Computed values

Compound & Symmetry & Functional & Remark & Total magnetic moment per formula unit [μB] \\
\hline
rhombohedral Pt$_{3}$Se$_{4}$ & #166 & r²SCAN+rVV10 & - & 0.00 \\
monoclinic Au$_{2}$Ni$_{2}$TeO$_{6}$ & #12 & DFT-HSE06 & not the ground state & 4.00 \\
orthorhombic Mn$_{2}$PtNi & #65 & revPBE & another spin order may be lower & 8.57 \\
tetragonal LaMnNP & #129 & DFT-r2SCAN & - & 1.87 \\